Computed values

fluorite-type LuH₂ | PET-OMat-S (machine-learned potential) | cell volume 126.1 Å³ | number of atoms in the cell 12 | volume per atom 10.51 Å³
Pt₁₀Tl₂AsP (space group Pmmm) | PET-OMAD-S (machine-learned potential) | cell volume 226.2 Å³ | number of formula units Z 1 | volume per atom 16.16 Å³